r2SCAN run on CrPd6Al (#65) finished: d ln M/d ln V = 0.62, bulk modulus (K) = 171 GPa
r2SCAN run on Ti4ON3 (Pm-3m), at 300 K finished: Λ_median of heat-carrying phonons = 220 nm, thermal-conductivity-weighted median phonon group velocity = 4.7 km s⁻¹, median lifetime of heat-carrying phonons = 39 ps
r2SCAN+U run on CaNiO3 (#167) finished: calcium 3d density of states at the Fermi energy per eV per calcium atom = 0.040, nickel 3d density of states at the Fermi energy per eV per nickel atom = 0.12, oxygen 2p density of states at the Fermi energy per eV per oxygen atom = 0.45
r2SCAN run on Mg2NbPd9 (P4/mmm) finished: unscreened plasma frequency = 3.91 eV, RMS Fermi velocity = 3.88 ×10⁵ m/s, resistivity–mean free path product (ρλ) = 14.7 ×10⁻¹⁶ Ω m², lowest plasma frequency ωp = 2.69 eV, ħω_p (max) = 4.40 eV, best-axis ρλ = 12.5 ×10⁻¹⁶ Ω m²
r2SCAN run on Ti3PtC (#167) finished: mean Ti Bader volume = 9.7 Å3, mean Pt Bader volume = 28.7 Å3, mean C Bader volume = 13.2 Å3
HSE06 with spin–orbit coupling run on La3MoN5 (#140) finished: intrinsic Seebeck coefficient at 900 K = 179 uV/K
MS1 run on Al2GaB2P5 (Cm) finished: theoretical band gap Eg = 1.05 eV
HSE06 with spin–orbit coupling run on Ag2MgScF7 (#44), holes (remark: The holes are so heavy that they may hop rather than move in bands, which the calculation assumes) finished: Seebeck coefficient α for a doping density of 1e+18/cm³ at 600 K = 816 uV/K, Seebeck coefficient α for a doping density of 1e+19/cm³ at 600 K = 618 uV/K, Seebeck coefficient α for a doping density of 1e+20/cm³ at 600 K = 419 uV/K, Seebeck coefficient α for a doping density of 1e+21/cm³ at 600 K = 217 uV/K